DFT results

orthorhombic Eu₂Si₅N₈ (No. 31) by r2SCAN and HSE06 (remark: has imaginary modes) -> static dielectric constant ε_0 15.1